Q: What does PBEsol give for tetragonal AlRhMo$_2$ (P4/mmm) (lattice parameters set to Mo$_2$RhCo values)?
A: The elastic modulus C$_{13}$ is 287.1 GPa, the elastic modulus C$_{33}$ is 360.0 GPa, the elastic modulus C$_{44}$ is 209.6 GPa, the ν (Hill average) is 0.339, the longitudinal acoustic velocity (polycrystalline average) is 6.981 km/s and the transverse sound velocity v$_t$ of the polycrystalline aggregate is 3.446 km/s.

Q: What does HSE06 give for tetragonal SnYLa$_2$ (P4/mmm)?
A: The elastic modulus C$_{13}$ is 34.39 GPa, the elastic modulus C$_{33}$ is 76.70 GPa, the elastic modulus C$_{44}$ is 39.08 GPa, the ν (Hill average) is 0.242, the longitudinal acoustic velocity (polycrystalline average) is 3.585 km/s and the transverse sound velocity v$_t$ of the polycrystalline aggregate is 2.092 km/s.